When B1 Cr1 Nb1 (space group Pnma) is calculated with r²SCAN, the size of the Cr NMR quadrupolar coupling CQ is 10.8 MHz, the highest Cr NQR frequency is 5.49 MHz, the EFG tensor eigenvalue Vzz for B is -0.15 ×10²¹ V/m², the asymmetry parameter η of the B EFG tensor is 0.52, the size of the B NMR quadrupolar coupling CQ is 0.143 MHz and the highest B NQR frequency is 0.075 MHz.

When Cs2RbSbBr6 (space group P21/c) is calculated with r2SCAN+rVV10, the size of the Rb NMR quadrupolar coupling CQ is 4.67 MHz, the highest Rb NQR frequency is 2.60 MHz, the EFG tensor eigenvalue Vzz for Sb is -1.12 ×10²¹ V/m², the asymmetry parameter η of the Sb EFG tensor is 0.82, the size of the Sb NMR quadrupolar coupling CQ is 14.7 MHz and the highest Sb NQR frequency is 4.01 MHz.

When Al1 Co1 Ni2 (space group I4/mmm) is calculated with r²SCAN, the size of the Co NMR quadrupolar coupling CQ is 31.5 MHz, the highest Co NQR frequency is 6.75 MHz, the EFG tensor eigenvalue Vzz for Al is -0.06 ×10²¹ V/m², the asymmetry parameter η of the Al EFG tensor is 0.00, the size of the Al NMR quadrupolar coupling CQ is 0.220 MHz and the highest Al NQR frequency is 0.066 MHz.

We ran r2SCAN+U on Cr1 O4 V2 (space group I41/a) and found that its size of the V NMR quadrupolar coupling CQ is 8.08 MHz, its highest V NQR frequency is 1.69 MHz, its EFG tensor eigenvalue Vzz for O is -1.25 ×10²¹ V/m², its asymmetry parameter η of the O EFG tensor is 0.37, its size of the O NMR quadrupolar coupling CQ is 0.773 MHz and its highest O NQR frequency is 0.226 MHz.

We ran r²SCAN on Au1 Cs1 F6 Rb1 (space group Cm) and found that its size of the Rb NMR quadrupolar coupling CQ is 2.75 MHz and its highest Rb NQR frequency is 1.38 MHz.

We ran r2SCAN+rVV10 on C4H10ClNO3 (space group P21) and found that its size of the Cl NMR quadrupolar coupling CQ is 2.21 MHz and its highest Cl NQR frequency is 1.12 MHz.

When Cs1 Mg1 P1 S4 (space group P21/m) is calculated with r2SCAN+rVV10, the size of the Mg NMR quadrupolar coupling CQ is 5.91 MHz, the highest Mg NQR frequency is 1.71 MHz, the EFG tensor eigenvalue Vzz for P is -0.65 ×10²¹ V/m² and the asymmetry parameter η of the P EFG tensor is 0.00.

When Mn1 Sb2 Y6 (space group P-62m) is calculated with r2SCAN+rVV10, the size of the Sb NMR quadrupolar coupling CQ is 12.7 MHz and the highest Sb NQR frequency is 3.80 MHz.

When ordered BaMg0.5Zn1.5Pt2 (space group P-4m2) is calculated with r²SCAN, the size of the Mg NMR quadrupolar coupling CQ is 3.39 MHz and the highest Mg NQR frequency is 1.02 MHz.

When Co1 Ni1 Si2 Sr1 (space group I-4m2) is calculated with r²SCAN, the size of the Co NMR quadrupolar coupling CQ is 33.6 MHz, the highest Co NQR frequency is 7.21 MHz, the EFG tensor eigenvalue Vzz for Ni is -2.02 ×10²¹ V/m², the asymmetry parameter η of the Ni EFG tensor is 0.00, the size of the Ni NMR quadrupolar coupling CQ is 7.92 MHz and the highest Ni NQR frequency is 3.96 MHz.

When Sc1 Zn1 Zr2 (space group Cm) is calculated with r²SCAN, the size of the Zn NMR quadrupolar coupling CQ is 7.44 MHz and the highest Zn NQR frequency is 2.15 MHz.

When C1 Sn1 Ti1 Zr1 (space group P-3m1) is calculated with r²SCAN, the size of the Ti NMR quadrupolar coupling CQ is 10.9 MHz, the highest Ti NQR frequency is 2.33 MHz, the EFG tensor eigenvalue Vzz for Sn is -30.8 ×10²¹ V/m² and the asymmetry parameter η of the Sn EFG tensor is 0.00.

We ran r²SCAN on In1 O4 V1 (space group Pnc2) and found that its size of the V NMR quadrupolar coupling CQ is 9.67 MHz and its highest V NQR frequency is 1.96 MHz.

We ran r²SCAN on La6Ru2Zn (space group C2/m) and found that its size of the Zn NMR quadrupolar coupling CQ is 5.36 MHz and its highest Zn NQR frequency is 1.48 MHz.

When Be2 Ru2 Sc1 (space group P4/mbm) is calculated with r²SCAN, the size of the Ru NMR quadrupolar coupling CQ is 89.9 MHz, the highest Ru NQR frequency is 25.6 MHz, the EFG tensor eigenvalue Vzz for Be is 0.049 ×10²¹ V/m², the asymmetry parameter η of the Be EFG tensor is 0.35, the size of the Be NMR quadrupolar coupling CQ is 0.063 MHz and the highest Be NQR frequency is 0.032 MHz.

We ran r2SCAN+rVV10 on Bi3 In1 Pt4 Sr2 (space group P-4m2) and found that its size of the In NMR quadrupolar coupling CQ is 74.1 MHz and its highest In NQR frequency is 12.4 MHz.

We ran r²SCAN on Ge2 La3 Sc1 (space group Immm) and found that its size of the Ge NMR quadrupolar coupling CQ is 19.5 MHz and its highest Ge NQR frequency is 3.25 MHz.

We ran r²SCAN on NbCrSi4 (space group C2/m) and found that its size of the Cr NMR quadrupolar coupling CQ is 8.30 MHz and its highest Cr NQR frequency is 4.42 MHz.

When Cu2ZnSiTe2Se2 (space group Fmm2) is calculated with r²SCAN, the size of the Zn NMR quadrupolar coupling CQ is 6.71 MHz, the highest Zn NQR frequency is 1.84 MHz, the EFG tensor eigenvalue Vzz for Si is -0.59 ×10²¹ V/m², the asymmetry parameter η of the Si EFG tensor is 0.11, the EFG tensor eigenvalue Vzz for Te is 40.7 ×10²¹ V/m² and the asymmetry parameter η of the Te EFG tensor is 0.68.

When Cr1 Li1 O4 Rb1 (space group P31c) is calculated with r²SCAN, the size of the Li NMR quadrupolar coupling CQ is 0.031 MHz, the highest Li NQR frequency is 0.015 MHz, the EFG tensor eigenvalue Vzz for Cr is 0.58 ×10²¹ V/m², the asymmetry parameter η of the Cr EFG tensor is 0.00, the size of the Cr NMR quadrupolar coupling CQ is 2.10 MHz and the highest Cr NQR frequency is 1.05 MHz.

We ran r²SCAN on Al2 Ru2 Sc1 (space group P4/mbm) and found that its size of the Ru NMR quadrupolar coupling CQ is 97.2 MHz, its highest Ru NQR frequency is 26.1 MHz, its EFG tensor eigenvalue Vzz for Al is -0.86 ×10²¹ V/m², its asymmetry parameter η of the Al EFG tensor is 0.63, its size of the Al NMR quadrupolar coupling CQ is 3.03 MHz and its highest Al NQR frequency is 0.853 MHz.

We ran r²SCAN on N1 O1 Ti4 (space group I41md) and found that its size of the N NMR quadrupolar coupling CQ is 0.127 MHz and its highest N NQR frequency is 0.102 MHz.

We ran r²SCAN on Au1 Ca1 Sr2 (space group Pnma) and found that its size of the Ca NMR quadrupolar coupling CQ is 2.45 MHz and its highest Ca NQR frequency is 0.524 MHz.

We ran r2SCAN+U on Mg1 Ni1 O4 Pd1 (space group Imma) and found that its size of the Ni NMR quadrupolar coupling CQ is 25.0 MHz and its highest Ni NQR frequency is 12.5 MHz.